Simulation summary

| Crystal | Symmetry | Functional | Result |
|---|---|---|---|
| Ba3GeO5 | I4/mcm | DFT-r2SCAN | unit-cell volume (Z = 4) 623.2 Å³ |
| orthorhombic InAu2Ag6 | Immm, no. 71 | DFT-PBEsol | unit-cell volume 309.0 Å³; number of atoms in the cell 18; volume per atom 17.17 Å³ |
| monoclinic KRb3N4F2 | Cm, no. 8 | DFT-PBEsol | unit-cell volume (20 atoms) 406.2 Å³; volume per atom 20.31 Å³ |
| tetragonal Sn2Pt2MnNb | I-42d, no. 122 | DFT-PBE | unit-cell volume 493.2 Å³; number of atoms in the cell 24 |
| tetragonal ZnCdTe2 | I-42d, no. 122 | DFT-r2SCAN | unit-cell volume 507.2 Å³; number of atoms in the cell 16 |
| monoclinic Al2GaIn3Sb6 | Pm, no. 6 | PET-MAD-S 1.6 (machine-learned potential) | unit-cell volume (Z = 1) 384.5 Å³ |
| tetragonal InRh5Mg2Si2 | P4/mbm, no. 127 | DFT-r2SCAN | unit-cell volume (20 atoms) 305.4 Å³ |
| rhombohedral CrNaS2 | R3m, no. 160 | DFT-PBE | unit-cell volume (hexagonal axes, Z = 3) 217.7 Å³; volume per atom 18.14 Å³ |
| Bi2TaO5 | Immm | r2SCAN+rVV10 | unit-cell volume 264.0 Å³; number of formula units Z 2; volume per atom 16.50 Å³ |
| monoclinic TiHf2Pb3O9 | Pm, no. 6 | TPSS | unit-cell volume (15 atoms) 206.0 Å³; volume per atom 13.74 Å³ |
| monoclinic Ga2Ag7Au2 | C2/m, no. 12 | DFT-r2SCAN | unit-cell volume 383.3 Å³; number of formula units Z 2 |
| triclinic Mn2V3SbP6O24 | P1, no. 1 | r2SCAN+U | unit-cell volume (Z = 1) 449.3 Å³; volume per atom 12.48 Å³ |
| Ta3Nb2Fe2 | I4/mmm | DFT-r2SCAN | unit-cell volume 222.9 Å³; number of atoms in the cell 14 |
| cubic Cu2Zr4N | Fd-3m, no. 227 | DFT-HSE06 | unit-cell volume 1857 Å³; number of formula units Z 16 |
| orthorhombic Ga4Au4Ba3 | Immm, no. 71 | DFT-r2SCAN | unit-cell volume 568.0 Å³; number of formula units Z 2 |
| NiAl3O6 | P1 | r2SCAN+U | unit-cell volume (10 atoms) 86.80 Å³ |
| TaWTi6C8 | P2/m | rev-vdW-DF2 | unit-cell volume 164.1 Å³; number of atoms in the cell 16 |
| Sn2GeSi7C2 | Cm | PET-OMat-S (machine-learned potential) | unit-cell volume 450.3 Å³; number of atoms in the cell 24; volume per atom 18.76 Å³ |
| hexagonal C3Sb4 | P6/m, no. 175 | r2SCAN+rVV10 | unit-cell volume (14 atoms) 309.5 Å³; volume per atom 22.11 Å³ |
| Be3WN4 | P-43m | DFT-r2SCAN | unit-cell volume 71.52 Å³; number of formula units Z 1 |
| orthorhombic AuY2Te | Cmcm, no. 63 | r2SCAN+rVV10 | unit-cell volume (Z = 4) 422.2 Å³ |
| rhombohedral CdI2 | R-3m, no. 166 | PET-MAD-S 1.6+D3(BJ) (machine-learned potential) | unit-cell volume (hexagonal axes, Z = 3) 320.0 Å³ |
| orthorhombic GaRuAg | Pmmm, no. 47 | DFT-HSE06 | unit-cell volume (3 atoms) 54.52 Å³ |
| orthorhombic In2Bi3AgAu2 | C222, no. 21 | DFT-HSE06 | unit-cell volume (16 atoms) 389.6 Å³; volume per atom 24.35 Å³ |